Computed values

formula & symmetry & system & theory & remark & result \\
\hline
Ti2AsF & I4/mmm, tetragonal & - & r²SCAN+rVV10 & - & volume 14 A^3/atom \\
ScVO8Se2 & P21/c, monoclinic & Mg substitutional on Sc (Mg_{Sc}) & DD-RSH-CAM & further charges may be stable & (0/−) acceptor level above the valence band 1.60 eV; (0/−) acceptor level below the conduction band 4.15 eV \\
Pt2ZrLi & Fm-3m, cubic & - & r²SCAN & - & volumetric mass density 12.46 g/cm^3; cohesive energy (E_coh) 5.60 eV atom⁻¹; density of states at the Fermi level 0.459 per eV per atom \\
TiPtGa2 & P4/mmm & - & r²SCAN & - & closest Pt–Ga contact distance 2.76 angstrom; closest Ti–Ga contact distance 2.76 angstrom \\